* MnAu₄Bi intermetallic [No. 123]: DFT (r2SCAN) mean atomic volume 19 Å³/atom
* PuAu5 [P6/mmm]: DFT (r2SCAN) mean atomic volume 21 Å³/atom
* VTi₂SiC₄ [No. 156]: TM (remark: doubtful: the cell isn't fully relaxed) mean atomic volume 12 Å³/atom
* LaZrCu₂Ga₂ intermetallic [No. 187]: PET-MAD-S 1.6 (machine-learned potential) mean atomic volume 19 Å³/atom